According to r²SCAN, Sr3WO6 (tristrontium tungstate) in P21/c, #14 (at 300 K) has a median free path ℓ of the phonons that carry heat of 11 nm, a κ-weighted median phonon speed of 2.6 km/s and a median τph (heat carriers) of 3.7 ps.

According to HSE06, As2Se3 in R-3m has a computed smallest direct gap of 0.81 eV and a computed band gap in the presence of spin-orbit coupling of 0.75 eV. Experiment gives As2Se3 (amorphous) an optical gap of 1.76 eV (Tauc plot). Experiment gives As2Se3 (phase not stated) a smallest direct gap of 2.2 eV (single crystal, optical absorption and photoconduction).

According to r2SCAN+D3(BJ)-ATM, CaMg5P4 in P-3m1, #164 (+1.6% biaxial strain in the (0001) plane) has a mean clamped-ion dielectric constant of 7.461, an isotropically averaged refractive index n(λ → ∞) of 2.732 and a ne − no of 0.065.

According to r2SCAN+rVV10, CsBiCuCl5 in C2/c has a dNN(Cu–Cl) of 2.29 angstrom, a dNN(Bi–Cl) of 2.68 angstrom and a dNN(Cs–Cl) of 3.33 angstrom.

At the r²SCAN level, YRhGa6 in P4/mmm, #123 shows a reflectance (λ = 450 nm) of 57 %, a reflectance (λ = 550 nm) of 60 %, a reflectance (λ = 633 nm) of 58 % and a reflectance (λ = 650 nm) of 58 %.

At the HSE06 level, TaPdGe in P63mc shows a computed bandgap of 0.0 eV.

At the r²SCAN level, Ti6C2N in P42/mnm, #136 shows an elastic stiffness constant C11 of 333 GPa, an elastic stiffness constant C12 of 153 GPa, an elastic stiffness constant C13 of 107 GPa, an elastic stiffness constant C33 of 415 GPa, an elastic stiffness constant C44 of 119 GPa and an elastic stiffness constant C66 of 151 GPa.

At the r2SCAN shifted to the HSE06 gap level, CuCdVO4 in Cmcm shows a computed onset–gap separation (E_onset − E_gap) of 0.09 eV, a direct absorption edge (α = 10 μm⁻¹) of 2.61 eV, a direct optical absorption coefficient α at λ = 589 nm of 0.00 per μm and an ideal solar cell efficiency for a 0.5 μm thick absorber with direct absorption only of 13.1 %.

At the r2SCAN+SOC level, conduction electrons in Bi2MoO6 in Pca21, #29 shows a Seebeck coefficient S at T = 600 K and doping concentration 1e+18 cm⁻³ of -691 μV/K, a Seebeck coefficient S at T = 600 K and doping concentration 1e+19 cm⁻³ of -493 μV/K, a Seebeck coefficient S at T = 600 K and doping concentration 1e+20 cm⁻³ of -298 μV/K and a Seebeck coefficient S at T = 600 K and doping concentration 1e+21 cm⁻³ of -117 μV/K.

According to phonons at Γ and the response to a field (r2SCAN), MgBeSn2P4 in I-4, #82 has an AMSET input static dielectric constant ε0 of 11.5 and an effective polar optical phonon energy ħω_po of 43 meV.

At the r²SCAN level, the (001) face of CoVO4 in C2/m, #12 (5.9 Å film) shows a max. atomic spin moment ms of 2.467 Bohr magnetons.

According to r²SCAN, TiNb2Ir in Ama2, #40 has a resistivity–mean free path product along the worst axis of 13.8 ×10⁻¹⁶ Ω m².

At the PBEsol level, Zn5Se4Te in Immm shows a computed bandgap of 0.0 eV.

At the HSE06 level, Ca5Ge2N6 in C2/c, #15 shows a computed smallest direct gap of 3.36 eV.

According to r2SCAN+SOC, holes in the valence band of KSn2Cl5 in I4/mcm, #140 has a Seebeck coefficient S at T = 300 K and doping concentration 1e+18 cm⁻³ of 652 μV/K, a Seebeck coefficient S at T = 300 K and doping concentration 1e+19 cm⁻³ of 454 μV/K, a Seebeck coefficient S at T = 300 K and doping concentration 1e+20 cm⁻³ of 257 μV/K and a Seebeck coefficient S at T = 300 K and doping concentration 1e+21 cm⁻³ of 76 μV/K.

At the r²SCAN level, Fe3Ni4Pt4 in Immm, #71 shows a n(Fe 3d) per atom summed over filled states of 6.5, an occupied Fe 3d band centre relative to EF of -3.53 eV, a n(Ni 3d) per atom summed over filled states of 8.8, an occupied Ni 3d band centre relative to EF of -2.09 eV, a n(Pt 5d) per atom summed over filled states of 9.1 and an occupied Pt 5d band centre relative to EF of -3.85 eV.